According to r2SCAN meta-GGA, Ga2 Mg6 Pt1 (space group P-62m) has an interband imaginary permittivity ε″ at 0.5 eV of 89, an interband imaginary permittivity ε″ at 0.75 eV of 79, an interband imaginary permittivity ε″ at 1 eV of 60, an interband imaginary permittivity ε″ at 1.25 eV of 40, an interband imaginary permittivity ε″ at 1.5 eV of 33 and an interband imaginary permittivity ε″ at 2 eV of 25. According to r2SCAN meta-GGA, Au2 La1 Zn3(11-21) surface (space group P6/mmm) has a γ_surf of 1.1 J m-2. According to r2SCAN meta-GGA, Mg2 Sr5 Zn1 (space group Pbam) has a Drude plasma frequency of 1.38 eV, an rms band velocity at the Fermi level of 2.13 ×10⁵ m/s, a resistivity–mean free path product (ρλ) of 62.2 ×10⁻¹⁶ Ω m², a min. plasma freq. of 1.17 eV, a maximum plasma frequency of 1.63 eV and an electrical resistivity times electron mean free path (ρ·λ) for transport along the best axis of 49.9 ×10⁻¹⁶ Ω m². According to r2SCAN meta-GGA, Al3 I1 Na4 O12 Si3 (space group P-43n) has a bulk modulus K of 61 GPa. According to r2SCANh, Mn1 Na3 O4 (space group Pmn2_1) has an Eg (r2SCANh) of 3.00 eV and a difference between the direct and fundamental band gaps (r2SCANh) of 0.04 eV. At the r2SCAN+rVV10 with HSE06 band edges level, the HfPdSn(110)/SiC(110) [F-43m] heterojunction shows a valence-band edge of the film above that of the substrate of 1.25 eV and a conduction-band edge of the film above that of the substrate of -0.40 eV. According to SevenNet-l3i5 (machine-learned potential), As2 Ba1 Hf1 (space group P6_3/mmc) has a lowest zone-centre optic mode frequency (negative when imaginary) of 39.88 cm^-1. At the HSE06 hybrid DFT level, Dy1 O3 Rb3 (space group C2/m) (remark: 4f levels left out) shows a calculated Eg of 3.5 eV. According to r2SCAN+rVV10, Lu1 Rb1 S2 (space group R-3m) has a S 3p-band center vs. VBM (occupied states) of -1.67 eV. At the HSE06 hybrid DFT level, the point defect Pr_Cs in Cs1 Pr1 S2 (space group R-3m) (remark: further charges may be stable; 4f levels left out) shows a (2+/+) CTL above the VBM of 2.68 eV and a (2+/+) CTL below the CBM of 0.33 eV. At the r2SCAN meta-GGA level, Ba1 Ge1 Pd1 Sn2 (space group I4mm) shows a mean Ba Bader volume of 26.6 Å3, a mean Pd Bader volume of 23.7 Å3, a mean Sn Bader volume of 25.7 Å3 and a mean Ge Bader volume of 24.8 Å3. According to r2SCAN meta-GGA, B6 Nb1 Zr2 (space group P6/mmm) has an E_form of -1.0 eV/atom.